Calculated properties

compound & theory & result \\
\hline
P-62m TaN(10-11) on Fm-3m PbTe(100) & r2SCAN+rVV10 & shortest nearest-neighbour distance across the interface 2.48 angstrom \\
tetragonal PdHg(110)/monoclinic Al2O3(100) interface & r2SCAN+rVV10 & shortest nearest-neighbour distance across the interface 2.84 angstrom; potential step due to the interface dipole 0.595 eV \\
tetragonal Mo2N(101)/orthorhombic LaLuO3(111) interface & r2SCAN+rVV10 & shortest nearest-neighbour distance across the interface 1.97 angstrom \\
orthorhombic TaB(010)/orthorhombic ZrGeTe4(010) interface & r2SCAN+rVV10 & shortest nearest-neighbour distance across the interface 2.55 angstrom; potential step due to the interface dipole -0.48 eV \\
orthorhombic NiGe(001)/cubic BN(100) interface & r2SCAN+rVV10 & shortest nearest-neighbour distance across the interface 1.90 angstrom; potential step due to the interface dipole 0.392 eV \\
cubic NiAl(110)/rhombohedral RbLuO2(10-14) interface, coincidence cell 3 & r2SCAN+rVV10 & shortest nearest-neighbour distance across the interface 1.80 angstrom; potential step due to the interface dipole 2.90 eV \\
orthorhombic NiSb2(010)/tetragonal Na2HgO2(001) interface & r2SCAN+rVV10 & shortest nearest-neighbour distance across the interface 3.10 angstrom; potential step due to the interface dipole 1.24 eV \\
cubic Y3Al5O12(110)/cubic AlSb(110) interface & r2SCAN+rVV10 & shortest nearest-neighbour distance across the interface 1.76 angstrom \\
cubic YPt3(110)/HfO2(110) [Pca2_1] interface & r2SCAN+rVV10 & shortest nearest-neighbour distance across the interface 2.04 angstrom; potential step due to the interface dipole 0.81 eV \\
P63/mmc CrSb(10-10) on Fm-3m CrN(100) & r2SCAN+rVV10 & shortest nearest-neighbour distance across the interface 2.20 angstrom; potential step due to the interface dipole 1.14 eV \\
I41md NbP(103) on R-3 MgTiO3(10-14) & r2SCAN+rVV10 & shortest nearest-neighbour distance across the interface 2.07 angstrom; potential step due to the interface dipole 0.86 eV \\
R-3m SrCN2(01-12) on Fddd BaAu2P4(001) & r2SCAN+rVV10 & shortest nearest-neighbour distance across the interface 1.79 angstrom \\
cubic Au(111)/rhombohedral Al2O3(01-12) interface & r2SCAN+rVV10 & shortest nearest-neighbour distance across the interface 2.42 angstrom; potential step due to the interface dipole 0.751 eV \\
C2/m Pt3Si(10-1) on I-42d CuGaSe2(110) & r2SCAN+rVV10 & shortest nearest-neighbour distance across the interface 2.30 angstrom; potential step due to the interface dipole 0.34 eV \\
cubic TiRe(111)/rhombohedral YOF(0001) interface & r2SCAN+rVV10 & shortest nearest-neighbour distance across the interface 2.43 angstrom; potential step due to the interface dipole 0.830 eV \\
cubic LaS(100)/trigonal BaMg2Sb2(0001) interface & r2SCAN+rVV10 & shortest nearest-neighbour distance across the interface 2.55 angstrom; potential step due to the interface dipole -1.11 eV \\
cubic V3Sb(111)/trigonal HfS2(0001) interface & r2SCAN+rVV10 & shortest nearest-neighbour distance across the interface 2.29 angstrom; potential step due to the interface dipole -1.40 eV \\
cubic YRh2(110)/orthorhombic YFeO3(100) interface & r2SCAN+rVV10 & shortest nearest-neighbour distance across the interface 2.21 angstrom; potential step due to the interface dipole -0.05 eV \\
P-421c Pd4S(100) on Pnma Sb2S3(100) & r2SCAN+rVV10 & shortest nearest-neighbour distance across the interface 2.22 angstrom; potential step due to the interface dipole 0.03 eV \\
cubic Ca(110)/orthorhombic CdP2(100) interface & r2SCAN+rVV10 & shortest nearest-neighbour distance across the interface 2.76 angstrom; potential step due to the interface dipole -0.48 eV \\
monoclinic CoGe(001)/cubic Cu3TaSe4(100) interface & r2SCAN+rVV10 & shortest nearest-neighbour distance across the interface 2.27 angstrom \\
tetragonal ZrAl3(101)/cubic BeS(110) interface & r2SCAN+rVV10 & shortest nearest-neighbour distance across the interface 2.38 angstrom; potential step due to the interface dipole -0.399 eV \\
cubic RbCl(100)/cubic SiC2N4(100) interface & r2SCAN+rVV10 & shortest nearest-neighbour distance across the interface 2.15 angstrom \\
cubic Ta(110)/rhombohedral Al4C3(0001) interface & r2SCAN+rVV10 & shortest nearest-neighbour distance across the interface 2.37 angstrom; potential step due to the interface dipole 1.57 eV \\
I-42d CdSnAs2(100) on P-4m2 AlInAs2(001) [zincblende (100)], fit 4 & r2SCAN+rVV10 & smallest atom-to-atom distance between the two slabs 2.41 angstrom \\
TiSi2(010) [Cmcm]/SnSe(100) [Pnma] interface & r2SCAN+rVV10 & shortest nearest-neighbour distance across the interface 2.61 angstrom; potential step due to the interface dipole -0.0443 eV \\
cubic YP(100)/cubic Si(100) interface & r2SCAN+rVV10 & shortest nearest-neighbour distance across the interface 2.29 angstrom; potential step due to the interface dipole -0.58 eV \\
P63/mmc AuSn(10-11) on I41/a ZrGeO4(112) & r2SCAN+rVV10 & shortest nearest-neighbour distance across the interface 2.09 angstrom; potential step due to the interface dipole -1.06 eV \\
orthorhombic Mo2C(010)/tetragonal Ba2ZrO4(110) interface & r2SCAN+rVV10 & shortest nearest-neighbour distance across the interface 2.05 angstrom; potential step due to the interface dipole 1.48 eV \\
cubic PdCu3(111)/hexagonal AcBr3(10-10) interface & r2SCAN+rVV10 & shortest nearest-neighbour distance across the interface 2.43 angstrom; potential step due to the interface dipole 0.34 eV \\
tetragonal TaAs(001)/tetragonal Ag2ZnSnS4(001) interface & r2SCAN+rVV10 & shortest nearest-neighbour distance across the interface 2.41 angstrom; potential step due to the interface dipole -0.36 eV \\
hexagonal SrPd5(10-10)/tetragonal InGaP2(001) [zincblende (100)] interface & r2SCAN+rVV10 & shortest nearest-neighbour distance across the interface 2.24 angstrom; potential step due to the interface dipole 1.17 eV \\